Calculated properties

hexagonal LaNiPt3B [P6/mmm, hexagonal]
functional: DFT (r2SCAN)
shear modulus: 77.2 GPa
Young's modulus: 203 GPa

trigonal GdSiI [P-3m1, trigonal]
functional: r²SCAN+rVV10
wavelength (dip in reflectance): 480 nm
reflectance (dip in reflectance): 26 %